{"formula": "TiNbO4", "sg": "Cmmm", "xc": "DFT-LDA", "unit-cell volume (Z = 2) [Å³]": 129.6}
{"formula": "triclinic La4Cu6MnS10", "sg": "P-1", "xc": "SCAN", "unit-cell volume (Z = 1) [Å³]": 404.5, "volume per atom [Å³]": 19.26}
{"formula": "cubic MgYCu2", "sg": "Fm-3m", "xc": "DFT-LDA", "unit-cell volume [Å³]": 272.1, "number of atoms in the cell": 16}
{"formula": "tetragonal Fr2RbBiH2F4", "sg": "I4/mmm", "xc": "GGA-PBEsol", "unit-cell volume [Å³]": 468.4, "number of formula units Z": 2, "volume per atom [Å³]": 23.42}
{"formula": "monoclinic Li3Co2NiO6", "sg": "C2/m", "xc": "PET-OMat-S (machine-learned potential)", "unit-cell volume [Å³]": 200.7, "number of atoms in the cell": 24}
{"formula": "Ag4Al5", "sg": "P-1", "xc": "r²SCAN", "unit-cell volume (9 atoms) [Å³]": 147.5}
{"formula": "hexagonal NaNbO2", "sg": "P-6m2", "xc": "r²SCAN", "unit-cell volume [Å³]": 43.80, "number of atoms in the cell": 4}
{"formula": "triclinic C3H6N8", "sg": "P-1", "xc": "r2SCAN+D3(BJ)", "unit-cell volume (34 atoms) [Å³]": 283.4}
{"formula": "ErNiSn", "sg": "Pnma", "xc": "r²SCAN", "unit-cell volume (Z = 4) [Å³]": 236.4, "volume per atom [Å³]": 19.70}
{"formula": "LaAg3Al", "sg": "Cm", "xc": "BEEF-vdW", "unit-cell volume (Z = 2) [Å³]": 224.1}
{"formula": "tetragonal TiNF", "sg": "P4/nmm", "xc": "r2SCAN+rVV10", "unit-cell volume (Z = 2) [Å³]": 68.34}
{"formula": "tetragonal BaAl2GaSi", "sg": "I4mm", "xc": "r²SCAN", "unit-cell volume [Å³]": 219.7, "number of formula units Z": 2, "volume per atom [Å³]": 21.97}